Computed values

r²SCAN run on AlCoY3S7 (No. 173) finished: electron mass m* in the basal (ab) plane = 28 m_e, electron effective mass along c = 3.2 m_e
r²SCAN run on ordered Ta0.5Nb0.5 (No. 221), (110) facet finished: surface formation energy = 2.37 J/m²
r2SCAN+rVV10 shifted to the HSE06 gap run on La3BSe6 (No. 36) finished: index of refraction for a-polarized light (589 nm) = 2.82, nb(589 nm) = 2.74, c-axis refractive index at 589 nm = 2.85
r²SCAN run on Rh10RuFe (No. 12) (remark: not the ground state) finished: average volume per atom = 13.6 Å³/atom
r²SCAN run on Y2Pd2Si3 (Cmcm) finished: L* (CIELAB colour) = 75, a* coordinate in CIELAB color space = 0.00, b* coordinate in CIELAB colour space = 3, C* value in CIELAB color space = 3
r²SCAN run on Zr3Ni (Cmcm) finished: free-carrier plasma energy without interband screening = 2.69 eV, lowest unscreened intraband plasma energy over electric-field directions = 2.31 eV, first (lowest) plasmon energy = 16.04 eV, negative of the ratio of the real to the imaginary part of the permittivity at 633 nm = 0.12, solar energy absorption of an opaque layer = 37 %, luminous transmittance of a 10 nm thick film = 18 %
r2SCAN with spin–orbit coupling run on BiCaO3 (No. 146), p-type transport (remark: The holes are so heavy that they may hop rather than move in bands, which the calculation assumes) finished: thermopower S with 1e+18 carriers/cm³ at 600 K = 811 uV/K, thermopower S with 1e+19 carriers/cm³ at 600 K = 612 uV/K, thermopower S with 1e+20 carriers/cm³ at 600 K = 414 uV/K, thermopower S with 1e+21 carriers/cm³ at 600 K = 216 uV/K
r²SCAN run on Zn2PdLa3 (No. 123) finished: La–Pd nearest-neighbor distance = 3.19 Å, La–Zn nearest-neighbor distance = 3.22 Å
r2SCAN+rVV10 run on Fd-3m Bi2Sn2O7(110) on F-43m SiGe(110) finished: ideal work of separation = 1.74 J/m², shortest interatomic distance across the interface = 1.62 Å, interface dipole potential step ΔV = -0.388 eV
r2SCAN+rVV10 run on C11H16Cl2N2OPdS (No. 2) finished: per-atom electron population of the occupied C(2p) states = 2.8, normalized first moment of the occupied C 2p projected density of states about the VBM = -5.20 eV, per-atom electron population of the occupied O(2p) states = 4.5, normalized first moment of the occupied O 2p projected density of states about the VBM = -3.75 eV, per-atom electron population of the occupied S(3p) states = 3.8, normalized first moment of the occupied S 3p projected density of states about the VBM = -3.87 eV
r²SCAN run on κ-Mo4Zr9O3 finished: Zr root mean square displacement (1D RMSD) at 298 K = 0.067 Å, Mo root mean square displacement (1D RMSD) at 298 K = 0.062 Å, O root mean square displacement (1D RMSD) at 298 K = 0.072 Å
r2SCAN+rVV10 run on Sc5Sb2 (No. 63), neutral Sc vacancy, scandium chemical potential at its upper limit finished: formation enthalpy = 0.88 eV